DFT results

orthorhombic ScSbO$_{4}$ [No. 65], under uniaxial strain of +1.6% in the [010] direction / HSE06 / computed E$_{gap}$ 3.41 eV
O in place of As at the interface of Au(001) on GaAs(001), 1.56×10¹⁴ per cm² / r2SCAN (remark: an idealized interface; this method failed its lab check on Si and Ge) / Φ$_{Bn}$ 0.35 eV / hole Schottky barrier height 0.61 eV
rock-salt RbBr [Fm-3m], electrons / r²SCAN + spin-orbit coupling / absolute Seebeck coefficient S(T = 900 K) at doping level N = 1e+18 cm⁻³ -513 μV K⁻¹ / absolute Seebeck coefficient S(T = 900 K) at doping level N = 1e+19 cm⁻³ -317 μV K⁻¹ / absolute Seebeck coefficient S(T = 900 K) at doping level N = 1e+20 cm⁻³ -140 μV K⁻¹
laurionite-type barium hydroxide iodide, holes / HSE06 + spin-orbit coupling / absolute Seebeck coefficient S(T = 300 K) at doping level N = 1e+18 cm⁻³ 545 μV K⁻¹ / absolute Seebeck coefficient S(T = 300 K) at doping level N = 1e+19 cm⁻³ 351 μV K⁻¹ / absolute Seebeck coefficient S(T = 300 K) at doping level N = 1e+20 cm⁻³ 185 μV K⁻¹ / absolute Seebeck coefficient S(T = 300 K) at doping level N = 1e+21 cm⁻³ 100 μV K⁻¹
Yb2Zn17 [R-3m] / r2SCAN / real part of the dielectric function at 633 nm -5.1 / imaginary permittivity ε″ at 633 nm 25
rhombohedral gadolinium thallium selenide (GdTlSe$_{2}$) [No. 166], (11$\bar{2}$0) surface, 8.3 Å thick film / PBEsol / computed E$_{gap}$ 0.78 eV
Li8NpS6 [R-3] / r²SCAN shifted to the HSE06 gap / real part of the refractive index at 589 nm with the electric field perpendicular to c 2.15 / n (E ∥ c, λ = 589 nm) 2.18
orthorhombic rubidium gold hydride (Rb$_{4}$AuH$_{3}$) [No. 69] / HSE06 (remark: doubtful: the cells may differ in a second way, such as a distortion that only some of them made, so their differences needn't come from the stated change) / computed E$_{gap}$ 2.48 eV